With DFT-r2SCAN, we obtain for GdCo2B2 (I4/mmm, No. 139) a distance to the convex hull of 0.0 meV per atom, a cohesive energy of 5.66 eV/atom, a DOS at EF of 0.33 per eV per atom, a γ_band of 3.95 mJ/(mol K²) and a ρ_calc of 8.21 g/cm³.
Calculations on FeNi2 (C2/m, No. 12) with DFT-r2SCAN yield a distance to the convex hull of 72 meV per atom, a cohesive energy of 4.71 eV/atom, a DOS at EF of 0.77 per eV per atom, a γ_band of 5.46 mJ/(mol K²) and a ρ_calc of 8.72 g/cm³. Measurements on FeNi2 (awaruite, Pm-3m) find a density of 8.1 g/cm³ (natural mineral, specific gravity, minor Co, S and SiO2).
With PBEsol+DMFT, we obtain for IrRu7 (Fm-3m, No. 225) an electronic heat capacity coefficient of 23.680 mJ/(mol K²).
With DFT-r2SCAN, we obtain for WPd2Pt3 (P2/m, No. 10) a distance to the convex hull of 46 meV per atom, a cohesive energy of 5.71 eV/atom, a DOS at EF of 0.75 per eV per atom, a γ_band of 10.56 mJ/(mol K²), a ρ_calc of 17.96 g/cm³ and a formation enthalpy with spin-orbit coupling of -0.163 eV/atom.
Calculations on Y2MoO6 (I41/acd) with DFT-r2SCAN yield a molar heat capacity at constant volume at 50 K of 28.8 J/(mol K), a molar heat capacity at constant volume at 100 K of 74.7 J/(mol K), a molar heat capacity at constant volume at 200 K of 137.7 J/(mol K), a molar heat capacity at constant volume at 298 K of 171.0 J/(mol K), a molar heat capacity at constant volume at 600 K of 207.0 J/(mol K) and a molar heat capacity at constant volume at 1000 K of 217.8 J/(mol K).
Calculations on CeNi3In6 (Pmmn) with DFT-r2SCAN yield a distance to the convex hull of 13 meV per atom, a cohesive energy of 3.58 eV/atom, a DOS at EF of 0.45 per eV per atom, a γ_band of 10.5 mJ/(mol K²) and a ρ_calc of 8.38 g/cm³.
With DFT-r2SCAN, we obtain for In5S5Br (Pmn21, No. 31) a molar heat capacity at constant volume at 50 K of 102 J/(mol K), a molar heat capacity at constant volume at 100 K of 179 J/(mol K), a molar heat capacity at constant volume at 200 K of 240 J/(mol K), a molar heat capacity at constant volume at 298 K of 257 J/(mol K), a molar heat capacity at constant volume at 600 K of 270 J/(mol K) and a molar heat capacity at constant volume at 1000 K of 273 J/(mol K).
Calculations on Y6Sc2Mg (P42/mnm, No. 136) with DFT-r2SCAN yield a distance to the convex hull of 74 meV per atom, a cohesive energy of 3.78 eV/atom, a DOS at EF of 0.97 per eV per atom, a γ_band of 20.61 mJ/(mol K²) and a ρ_calc of 3.92 g/cm³.
Calculations on TiTaCrRh (F-43m) with DFT-r2SCAN yield a distance to the convex hull of 95 meV per atom, a cohesive energy of 5.72 eV/atom, a DOS at EF of 0.28 per eV per atom, a γ_band of 2.68 mJ/(mol K²), a ρ_calc of 10.85 g/cm³ and a formation enthalpy with spin-orbit coupling of -0.334 eV/atom.
With DFT-r2SCAN, we obtain for La8IrZn2 (C2/m, No. 12) a distance to the convex hull of 40 meV per atom, a cohesive energy of 4.06 eV/atom, a DOS at EF of 0.84 per eV per atom, a γ_band of 21.9 mJ/(mol K²), a ρ_calc of 7.09 g/cm³ and a formation enthalpy with spin-orbit coupling of -0.282 eV/atom.
With PBEsol+DMFT at 600 K with a fixed double counting, we obtain for VRh (Pm-3m) (double counting: fixed, bands: pbesol, kelvin: 600) a share of the density of states projected onto magnetic ions at the poorer gap edge in dynamical mean-field theory (0 if there is no gap or a wide band sets it) of 0.00 % and an electronic heat capacity coefficient by DMFT of 27.0 mJ/(mol K²).
Calculations on ScIrCoIn (F-43m, No. 216) with PBEsol+DMFT yield an electronic heat capacity coefficient of 4.464 mJ/(mol K²).
With PBEsol+DMFT, we obtain for the (001) facet of TiVGe (P4/nmm, No. 129) (slab thickness = 21.0 Å) an electronic heat capacity coefficient of 14.280 mJ/(mol K²).
Calculations on ordered ZrSb0.25As0.5P0.25 (P-6m2, No. 187) with DFT-r2SCAN yield a distance to the convex hull of 69 meV per atom, a cohesive energy of 5.55 eV/atom, a DOS at EF of 0.28 per eV per atom, a γ_band of 1.34 mJ/(mol K²), a ρ_calc of 6.59 g/cm³ and a formation enthalpy with spin-orbit coupling of -1.251 eV/atom.
With PBEsol+DMFT, we obtain for the (0001) facet of Co (P6/mmm, No. 191) (slab thickness = 10.4 Å) an electronic heat capacity coefficient of 17.20 mJ/(mol K²).
With DFT-r2SCAN, we obtain for MgRuF6 (R-3, No. 148) a molar heat capacity at constant volume at 50 K of 26.4 J/(mol K), a molar heat capacity at constant volume at 100 K of 73.6 J/(mol K), a molar heat capacity at constant volume at 200 K of 133.6 J/(mol K), a molar heat capacity at constant volume at 298 K of 161.6 J/(mol K), a molar heat capacity at constant volume at 600 K of 188.0 J/(mol K) and a molar heat capacity at constant volume at 1000 K of 195.2 J/(mol K).
Calculations on YZn5 (P6/mmm, No. 191) with r2SCAN, harmonic, at constant volume yield a constant-volume heat capacity at 298 K (r2SCAN, harmonic approximation) of 143.4 J/(mol K).
Calculations on Sc3CoAl3SiGe (P-6, No. 174) with PBEsol+DMFT yield an electronic heat capacity coefficient of 7.650 mJ/(mol K²).
With DFT-r2SCAN, we obtain for RhPt6Cu (C2/m, No. 12) a distance to the convex hull of 28 meV per atom, a cohesive energy of 5.48 eV/atom, a DOS at EF of 1.31 per eV per atom, a γ_band of 24.72 mJ/(mol K²), a ρ_calc of 18.86 g/cm³ and a formation enthalpy with spin-orbit coupling of -0.056 eV/atom.
With DFT-r2SCAN, we obtain for Sr2GeN2 (P42/mbc, No. 135) a vib. entropy (50 K) of 12.0 J/(mol K), a vib. entropy (100 K) of 42.5 J/(mol K), a vib. entropy (200 K) of 97.0 J/(mol K), a vib. entropy (298 K) of 137.0 J/(mol K), a vib. entropy (600 K) of 217.5 J/(mol K) and a vib. entropy (1000 K) of 279.5 J/(mol K).
With DFT-r2SCAN, we obtain for BiInO3 (R3c, No. 161) a molar heat capacity at constant volume at 50 K of 24.5 J/(mol K), a molar heat capacity at constant volume at 100 K of 52.0 J/(mol K), a molar heat capacity at constant volume at 200 K of 88.0 J/(mol K), a molar heat capacity at constant volume at 298 K of 104.0 J/(mol K), a molar heat capacity at constant volume at 600 K of 119.0 J/(mol K) and a molar heat capacity at constant volume at 1000 K of 122.5 J/(mol K).
With DFT-r2SCAN, we obtain for FeB4 (Pnnm, No. 58) a molar heat capacity at constant volume at 50 K of 2.0 J/(mol K), a molar heat capacity at constant volume at 100 K of 13.5 J/(mol K), a molar heat capacity at constant volume at 200 K of 46.5 J/(mol K), a molar heat capacity at constant volume at 298 K of 72.5 J/(mol K), a molar heat capacity at constant volume at 600 K of 106.5 J/(mol K) and a molar heat capacity at constant volume at 1000 K of 117.5 J/(mol K).
Calculations on Ir2RhCo3 (P3m1, No. 156) with PBEsol+DMFT yield an electronic heat capacity coefficient of 65.76 mJ/(mol K²).
With first-order quasi-harmonic phonons in HSE06 (with r2SCAN's k-mesh correction), we obtain for NbBO4 (I41/amd) an αL (directional avg., 300 K, HSE06) of 3.2 10⁻⁶/K, a mean αL (HSE06, 300–1000 K) of 4.7 10⁻⁶/K, a thermodynamic Grüneisen parameter at 300 K calculated with the HSE06 hybrid functional of 0.93, a (∂P/∂T)_V at 300 K (HSE06) of 2.57 MPa/K, a Reuss bulk modulus BR at 300 K (HSE06) of 267.4 GPa and a constant-pressure heat capacity Cp at 300 K (HSE06) of 88.8 J/(mol K).
Calculations on Sc2NbN3 (Pnma, No. 62) with DFT-r2SCAN yield a distance to the convex hull of 85 meV per atom, a cohesive energy of 6.70 eV/atom, a DOS at EF of 0.28 per eV per atom, a γ_band of 3.90 mJ/(mol K²) and a ρ_calc of 5.67 g/cm³.
Calculations on HfTiTaSn (P4mm) with PBEsol+DMFT yield an electronic heat capacity coefficient of 6.536 mJ/(mol K²).
Calculations on the (100) facet of ErFe2B2 (I4/mmm, No. 139) (slab thickness = 7.1 Å) with PBEsol+DMFT yield an electronic heat capacity coefficient of 40.140 mJ/(mol K²).
Calculations on WC-type MoN (P-6m2) with DFT-r2SCAN yield a frequency of the lowest Γ-point optical mode (negative values denote imaginary frequencies) of 495.9 cm-1, a direction-averaged CLTE at 300 K of 7.345 10⁻⁶/K, an α⊥c(300 K) of 6.064 10⁻⁶/K, a c-axis coefficient of thermal expansion (CTE) at 300 K of 9.908 10⁻⁶/K, a Gruneisen gamma at 300 K of 2.408 and a heat capacity at constant pressure (300 K) of 41.58 J/(mol K).
Calculations on SrScO(AsO4) (C2/c, No. 15) with DFT-r2SCAN yield a molar heat capacity at constant volume at 50 K of 26.4 J/(mol K), a molar heat capacity at constant volume at 100 K of 68.8 J/(mol K), a molar heat capacity at constant volume at 200 K of 122.4 J/(mol K), a molar heat capacity at constant volume at 298 K of 150.4 J/(mol K), a molar heat capacity at constant volume at 600 K of 183.2 J/(mol K) and a molar heat capacity at constant volume at 1000 K of 192.8 J/(mol K).
Calculations on In2SnS (I-42d, No. 122) with r2SCAN+rVV10 yield a molar heat capacity at constant volume at 50 K of 41.2 J/(mol K), a molar heat capacity at constant volume at 100 K of 70.8 J/(mol K), a molar heat capacity at constant volume at 200 K of 90.4 J/(mol K), a molar heat capacity at constant volume at 298 K of 95.2 J/(mol K), a molar heat capacity at constant volume at 600 K of 98.8 J/(mol K) and a molar heat capacity at constant volume at 1000 K of 99.2 J/(mol K).
Calculations on Pb2GeSn (P-4m2) with DFT-PBEsol yield a frequency of the lowest Γ-point optical mode (negative values denote imaginary frequencies) of 20.50 cm-1, a direction-averaged CLTE at 300 K of 4.064 10⁻⁶/K, a Gruneisen gamma at 300 K of 0.396, a heat capacity at constant pressure (300 K) of 97.88 J/(mol K) and a S(298.15 K) of 198.00 J/(mol K).
Calculations on Ca2In7Sn2 (C2/m, No. 12) with DFT-r2SCAN yield a distance to the convex hull of 86 meV per atom, a cohesive energy of 2.74 eV/atom, a DOS at EF of 0.42 per eV per atom, a γ_band of 11.0 mJ/(mol K²), a ρ_calc of 6.17 g/cm³ and a formation enthalpy with spin-orbit coupling of -0.240 eV/atom.